First-principles data

La2MgHfO6 (No. 148) was studied in DFT-r2SCAN, where its enthalpy of formation equals -3.62 eV per atom.